Simulation summary

CrCs₂H₆Li (P3̄m1), ↑↓↑↓ spin stacking of (0001) planes / LDA+SOC (remark: doubtful: it includes the strain energy of another functional's geometry) / ΔE vs. ferromagnetic start: 1.07 meV per Cr atom